First-principles data

| Compound | Space group | Method | Remark | Result |
|---|---|---|---|---|
| HfSnS2Se2 | Pm | PBE+D3(BJ) | - | cell volume V (Z = 1) 142.7 Å³ |
| LiMnO2 | R3m, No. 160 | PBE | not the ground state | unit cell volume (hexagonal axes, Z = 3) 115.8 Å³ |
| Co4Mo2NbTa | P-4m2, No. 115 | r2SCAN | - | unit-cell volume 106.7 Å³; number of atoms in the cell 8; volume per atom 13.34 Å³ |
| GePbSSe | P4/mmm, No. 123 | SevenNet-l3i5 (machine-learned potential) | - | unit cell volume 101.8 Å³; number of atoms in the cell 4 |